Computed values

## MoBe [Cmcm]
r²SCAN results
cell volume V: 92.40 Å³
number of formula units Z: 4

## bcc gold
EAM (force field) results
cell volume V: 34.51 Å³
number of atoms in the cell: 2

## Ca1 Cu2 Si2 [I4/mmm, no. 139]
r²SCAN results
cell volume V: 160.6 Å³
number of formula units Z: 2
volume per atom: 16.06 Å³

## Ti2GeSi3 [Pmm2]
DFT-LDA results
cell volume V: 84.22 Å³
number of formula units Z: 1

## Au1 La2 Li1 O2 Te2 [P-4m2, no. 115]
r²SCAN results
cell volume V: 174.2 Å³
number of atoms in the cell: 8
volume per atom: 21.78 Å³

## Cu1 O4 P1 [I-4, no. 82]
PET-MAD-S 1.6 (machine-learned potential) results
cell volume V (12 atoms): 143.6 Å³
volume per atom: 11.97 Å³

## Lu2Fe12P7 [P-6]
r²SCAN results
cell volume V (21 atoms): 258.1 Å³

## Be1 Hg3 S4 [P2/c, no. 13]
r2SCAN+rVV10 results
cell volume V (Z = 2): 346.4 Å³

## Cd3Be2SeTe4 [I-4m2]
r²SCAN results
cell volume V: 570.5 Å³
number of formula units Z: 2

## Fe1 O6 Sr2 V1 [P4/mmm, no. 123]
PET-OMat-S (machine-learned potential) results
cell volume V (10 atoms): 120.5 Å³
volume per atom: 12.05 Å³

## BaPH [P21/m]
r2SCAN+rVV10 results
cell volume V: 146.9 Å³
number of formula units Z: 2

## Li1 Mg1 Pt1 Sn1 [F-43m, no. 216]
DFT-LDA results
cell volume V (Z = 4): 256.1 Å³

## Ga1 In1 [Aem2, no. 39]
r²SCAN results
cell volume V: 384.4 Å³
number of formula units Z: 8

## Fe1 In1 La1 [C2/m, no. 12]
r²SCAN results
cell volume V (Z = 4): 289.3 Å³

## Ag1 Ge1 In1 S2 Te2 [C2, no. 5]
GGA-PBEsol results
cell volume V (Z = 2): 391.5 Å³
volume per atom: 27.97 Å³

## scheelite-type zirconium germanate
PET-OMAD-S (machine-learned potential) results
cell volume V (Z = 4): 249.3 Å³

## Co1 Mo1 P2 Sr1 [I-4m2, no. 119]
r²SCAN results
cell volume V: 185.0 Å³
number of formula units Z: 2

## Al2 S2 Te1 [I4_1md, no. 109]
r²SCAN results
cell volume V (Z = 4): 513.5 Å³

## LiAlSe2 (lithium aluminum selenide) [P-4m2, no. 115]
HSE results
cell volume V: 91.36 Å³
number of formula units Z: 1
volume per atom: 22.84 Å³

## Ag4 Co1 Fe1 Sc6 [Amm2, no. 38]
SevenNet-0 (machine-learned potential) results
cell volume V (24 atoms): 447.5 Å³
volume per atom: 18.65 Å³

## EuPO4 [P21/c]
PBE0 results
cell volume V (Z = 4): 284.4 Å³

## As4 La1 Sr2 Ta1 [C2/m, no. 12]
PET-MAD-S 1.6 (machine-learned potential) results
cell volume V: 421.2 Å³
number of atoms in the cell: 16

## Cu1 O1 Se1 Y1 [P4/nmm, no. 129]
GGA-PBE results
cell volume V: 133.3 Å³
number of formula units Z: 2

## Ag1 Ba1 La1 S3 [Cmcm, no. 63]
GGA-PBEsol results
cell volume V: 603.2 Å³
number of formula units Z: 4
volume per atom: 25.13 Å³

## Ba1 O6 Si1 Te1 [P312, no. 149]
r2SCAN+rVV10 results
cell volume V: 124.4 Å³
number of atoms in the cell: 9
volume per atom: 13.82 Å³

## HfZrO4 [Pmn21]
MACE-MPA-0 (machine-learned potential) results
cell volume V: 124.3 Å³
number of atoms in the cell: 12

## α-magnesium chloride [R-3m, no. 166]
vdW-DF-cx results
cell volume V (hexagonal axes, 9 atoms): 205.3 Å³

## AuCd-type NbPt
HSE results
cell volume V: 64.07 Å³
number of atoms in the cell: 4

## MnPO4 (manganese(III) phosphate) [C2/c, no. 15]
r2SCAN+U+rVV10 results
cell volume V (24 atoms): 259.7 Å³
volume per atom: 10.82 Å³

## As3 Bi1 Cd2 Pb2 [C2, no. 5]
r2SCAN+rVV10 results
cell volume V: 503.8 Å³
number of atoms in the cell: 16

## Sn1 Tl1 Y1 [I4_1/amd, no. 141]
r2SCAN+rVV10 results
cell volume V: 621.4 Å³
number of formula units Z: 8
volume per atom: 25.89 Å³

## FeTiO3 (iron(II) titanate) [Pna2_1, no. 33]
r2SCAN+U results
cell volume V (20 atoms): 204.6 Å³